{"compound": "Mg2Pt2ZnIn", "space_group": "P-4m2", "method": "HSE", "unit cell volume (6 atoms) [Å³]": 120.2, "volume per atom [Å³]": 20.04}
{"compound": "L12 LuPd₃", "method": "r²SCAN", "conventional cell volume (Z = 1) [Å³]": 66.40, "volume per atom [Å³]": 16.60}
{"compound": "YTaBr4Cl4", "space_group": "P2", "method": "PBE+D3(BJ)", "unit-cell volume [Å³]": 305.6, "number of formula units Z": 1}
{"compound": "LuZnBiO", "space_group": "#129", "method": "HSE", "unit cell volume (Z = 2) [Å³]": 158.8, "volume per atom [Å³]": 19.85}